Calculated properties

crystal & space group & method & result \\
\hline
Pt-Cu compound Pt$_3$Cu & P4/mmm, no. 123 & r2SCAN+SOC & volume of the conventional unit cell 57.57 Å³; number of atoms in the cell 4 \\
Ba-Sr-Zn-Ga compound Ba$_2$SrZn$_2$Ga$_2$ & R$\bar{3}$m, no. 166 & DFT (r2SCAN) & cell volume V (hexagonal axes, 21 atoms) 712.1 Å³ \\
Ta-Ir-Be compound TaIrBe & P$\bar{6}$2m, no. 189 & DFT (r2SCAN) & cell volume V (9 atoms) 118.7 Å³; volume per atom 13.19 Å³ \\
Ca1 Hf1 O7 Si2 & C2, no. 5 & SevenNet-0+D3(BJ) (machine-learned potential) & unit cell volume (Z = 2) 272.3 Å³; volume per atom 12.38 Å³ \\
PtIn16Sn15O56 & R-3m & DFT (r2SCAN) & unit-cell volume (hexagonal axes) 3202 Å³; number of atoms in the cell 264 \\
copper tungsten oxide Cu$_2$WO$_4$ & P$\bar{1}$, no. 2 & DFT (r2SCAN) & unit cell volume 350.6 Å³; number of formula units Z 4; volume per atom 12.52 Å³ \\
sodium silver bismuth fluoride NaAg$_2$BiF$_6$ & P2$_1$/c, no. 14 & DFT (r2SCAN) & unit cell volume (20 atoms) 305.2 Å³; volume per atom 15.26 Å³ \\
PrPd3S4 & Pm-3n & DFT (r2SCAN) & unit cell volume 308.0 Å³; number of formula units Z 2 \\
Hf1 S1 Se3 Sn1 & P3m1, no. 156 & DFT-LDA & volume of the conventional unit cell 139.2 Å³; number of formula units Z 1; volume per atom 23.21 Å³ \\
indium gallium arsenide InGa$_2$As$_3$ & Cm, no. 8 & DFT (PBEsol) & unit-cell volume (12 atoms) 292.5 Å³; volume per atom 24.38 Å³ \\
MgRh2Ga5 & Immm & DFT (r2SCAN) & volume of the conventional unit cell (16 atoms) 253.9 Å³; volume per atom 15.87 Å³ \\
Cr4Co8Sn3Si & R-3m & SevenNet-l3i5 (machine-learned potential) & unit cell volume (hexagonal axes) 620.7 Å³; number of formula units Z 3; volume per atom 12.93 Å³ \\
WS2O & P6/mmm & DFT (r2SCAN) & unit-cell volume (Z = 3) 272.2 Å³ \\
As1 In2 P1 & R3m, no. 160 & PET-OMat-S+D3(BJ) (machine-learned potential) & volume of the conventional unit cell (hexagonal axes) 324.6 Å³; number of formula units Z 3; volume per atom 27.05 Å³ \\
potassium tantalum bromide K$_2$Ta$_3$Br$_9$ & C2/m, no. 12 & r2SCAN+rVV10 & unit cell volume 1608 Å³; number of formula units Z 4 \\
lead chromium oxide PbCr$_2$O$_6$ & P$\bar{3}$1m, no. 162 & DFT (r2SCAN) & unit cell volume 108.6 Å³; number of formula units Z 1; volume per atom 12.07 Å³ \\